Computed values

[r2SCAN] amorphous Fe–Co–B–C (66 at.% Fe, 8 at.% Co, 17 at.% B and 9 at.% C) (remark: a learned potential made the glass): vibrational entropy S_vib at room temperature = 2.83 k_B per atom, phonon zero-point energy = 52.5 meV/atom
[r2SCAN+rVV10] amorphous Nb69Ta18Ti13 oxide (remark: a learned potential made the glass; the cells have voids): vibrational entropy S_vib at room temperature = 2.36 k_B per atom, phonon zero-point energy = 71.8 meV/atom
[r2SCAN] Zn6Ag6Ba in Immm: convex hull distance ΔE_hull = 46 meV/atom, cohesive energy E_c = 2.27 eV atom⁻¹, electronic density of states at the Fermi level N(E_F) = 0.34 per eV per atom, bare Sommerfeld coefficient = 10.4 mJ/(mol K²), density ρ = 8.38 g/cc
[PBEsol+DMFT] B19 PdTi in Pmma: Sommerfeld constant = 7.066 mJ/(mol K²)
[r2SCAN] GaMnV6 in Pm-3: convex hull distance ΔE_hull = 27 meV/atom, cohesive energy E_c = 4.43 eV atom⁻¹, electronic density of states at the Fermi level N(E_F) = 0.55 per eV per atom, bare Sommerfeld coefficient = 10.32 mJ/(mol K²), density ρ = 6.78 g/cc
[r2SCAN] In5Ag12Sr2 in R-3m: convex hull distance ΔE_hull = 41 meV/atom, cohesive energy E_c = 2.80 eV atom⁻¹, electronic density of states at the Fermi level N(E_F) = 0.31 per eV per atom, bare Sommerfeld coefficient = 13.9 mJ/(mol K²), density ρ = 8.36 g/cc
[r2SCAN+rVV10] RbPSe2S in Immm: vibrational entropy at 50 K = 41.5 J/(mol K), vibrational entropy at 100 K = 88.0 J/(mol K), vibrational entropy at 200 K = 151.5 J/(mol K), vibrational entropy at 298 K = 195.0 J/(mol K), vibrational entropy at 600 K = 277.0 J/(mol K), vibrational entropy at 1000 K = 340.0 J/(mol K)
[r2SCAN] RhNb6Ta3 in P21/m: convex hull distance ΔE_hull = 37 meV/atom, cohesive energy E_c = 6.91 eV atom⁻¹, electronic density of states at the Fermi level N(E_F) = 0.92 per eV per atom, bare Sommerfeld coefficient = 21.7 mJ/(mol K²), density ρ = 11.39 g/cc, formation energy with SOC = -0.126 eV atom⁻¹
[PBEsol+DMFT] CoRh4 in I4/m, (110) facet, 8.3 Å slab: Sommerfeld constant = 49.405 mJ/(mol K²)
[r2SCAN] VNb2TaN in P4/mmm: convex hull distance ΔE_hull = 73 meV/atom, cohesive energy E_c = 6.66 eV atom⁻¹, electronic density of states at the Fermi level N(E_F) = 0.41 per eV per atom, bare Sommerfeld coefficient = 4.85 mJ/(mol K²), density ρ = 9.78 g/cc, formation energy with SOC = -0.610 eV atom⁻¹
[r2SCAN] MgLa6Si2 in Immm: convex hull distance ΔE_hull = 27 meV/atom, cohesive energy E_c = 4.25 eV atom⁻¹, electronic density of states at the Fermi level N(E_F) = 0.81 per eV per atom, bare Sommerfeld coefficient = 17.19 mJ/(mol K²), density ρ = 5.25 g/cc
[r2SCAN] BaIrPdGe2 in I-4m2: convex hull distance ΔE_hull = 47 meV/atom, cohesive energy E_c = 4.87 eV atom⁻¹, electronic density of states at the Fermi level N(E_F) = 0.48 per eV per atom, bare Sommerfeld coefficient = 5.65 mJ/(mol K²), density ρ = 8.74 g/cc, formation energy with SOC = -0.654 eV atom⁻¹
[r2SCAN] BiMgO5P in P21/c: vibrational entropy at 50 K = 12.0 J/(mol K), vibrational entropy at 100 K = 40.0 J/(mol K), vibrational entropy at 200 K = 98.4 J/(mol K), vibrational entropy at 298 K = 148.0 J/(mol K), vibrational entropy at 600 K = 260.0 J/(mol K), vibrational entropy at 1000 K = 354.4 J/(mol K)
[r2SCAN] magnesium pyrovanadate (Mg2V2O7) in C2/c: heat capacity C_v at 50 K = 29 J/(mol K), heat capacity C_v at 100 K = 78 J/(mol K), heat capacity C_v at 200 K = 154 J/(mol K), heat capacity C_v at 298 K = 196 J/(mol K), heat capacity C_v at 600 K = 246 J/(mol K), heat capacity C_v at 1000 K = 263 J/(mol K) [experiment: Mg2V2O7 (phase not stated): heat capacity = 48.63 cal/(mol K) (298 K)]
[r2SCAN] W4VNb in P4/mmm: convex hull distance ΔE_hull = 14 meV/atom, cohesive energy E_c = 7.23 eV atom⁻¹, electronic density of states at the Fermi level N(E_F) = 0.37 per eV per atom, bare Sommerfeld coefficient = 5.28 mJ/(mol K²), density ρ = 15.49 g/cc, formation energy with SOC = -0.052 eV atom⁻¹
[r2SCAN] Ca2NiGa7 in P-4m2: convex hull distance ΔE_hull = 59 meV/atom, cohesive energy E_c = 3.30 eV atom⁻¹, electronic density of states at the Fermi level N(E_F) = 0.32 per eV per atom, bare Sommerfeld coefficient = 7.6 mJ/(mol K²), density ρ = 5.58 g/cc
[r2SCAN+rVV10] amorphous Ta79Ga21 oxide (remark: a learned potential made the glass): vibrational entropy S_vib at room temperature = 2.42 k_B per atom, phonon zero-point energy = 72.1 meV/atom
[r2SCAN] ErNiP in P63/mmc: convex hull distance ΔE_hull = 0.0 meV/atom, electronic density of states at the Fermi level N(E_F) = 0.42 per eV per atom, bare Sommerfeld coefficient = 2.97 mJ/(mol K²), density ρ = 8.72 g/cc
[r2SCAN] Y4Mg3Cu in P4/mmm: convex hull distance ΔE_hull = 23 meV/atom, cohesive energy E_c = 3.31 eV atom⁻¹, electronic density of states at the Fermi level N(E_F) = 0.73 per eV per atom, bare Sommerfeld coefficient = 13.84 mJ/(mol K²), density ρ = 3.95 g/cc
[r2SCAN] Pt9Cr2Mo in P4/mmm: convex hull distance ΔE_hull = 19 meV/atom, cohesive energy E_c = 5.62 eV atom⁻¹, electronic density of states at the Fermi level N(E_F) = 1.03 per eV per atom, bare Sommerfeld coefficient = 29.3 mJ/(mol K²), density ρ = 18.04 g/cc, formation energy with SOC = -0.299 eV atom⁻¹
[PBEsol+DMFT] ordered Nb0.8Ta0.2C in I4/m: Sommerfeld constant = 1.748 mJ/(mol K²)
[r2SCAN] PtSe2 in Fd-3m: lowest ω_opt(Γ) (< 0 if imaginary) = 72.72 cm-1, directionally averaged linear coefficient of thermal expansion (CTE) at room temperature = 4.765 ppm/K, overall Grueneisen parameter (T = 300 K) = 0.429, heat capacity C_p at room temperature = 70.74 J/(mol K), S at 298.15 K = 101.16 J/(mol K) [experiment: PtSe2 (Cd(OH)2 type, P-3m1): linear thermal expansion coefficient = 5.7 10⁻⁶/K (powder, along a, 293 to 1219 K, high-temperature X-ray diffraction)]
[r2SCAN] Ca8Au2N3 in C2/m: convex hull distance ΔE_hull = 61 meV/atom, cohesive energy E_c = 3.74 eV atom⁻¹, electronic density of states at the Fermi level N(E_F) = 0.29 per eV per atom, bare Sommerfeld coefficient = 8.8 mJ/(mol K²), density ρ = 4.01 g/cc, formation energy with SOC = -0.825 eV atom⁻¹
[r2SCAN] BiAl2Sc5 in I4/mcm: convex hull distance ΔE_hull = 26 meV/atom, cohesive energy E_c = 4.18 eV atom⁻¹, electronic density of states at the Fermi level N(E_F) = 0.65 per eV per atom, bare Sommerfeld coefficient = 12.32 mJ/(mol K²), density ρ = 4.52 g/cc, formation energy with SOC = -0.470 eV atom⁻¹